crystal, symmetry, method, correction by diffusion Monte Carlo to the cohesive energy [eV per atom]
Cs4(CN)Br3, R3m, "diffusion Monte Carlo on cohesion (with LDA's fixed nodes, against r2SCAN)", 0.10
Se2 Si1, #72, "diffusion Monte Carlo on cohesion (with LDA's fixed nodes, against r2SCAN)", 0.02